Calculated properties

We ran r2SCAN+rVV10 on C14H10Br2CuN4 (P21/c) and found that its ΔE to next VB (same spin) is 0.00 eV.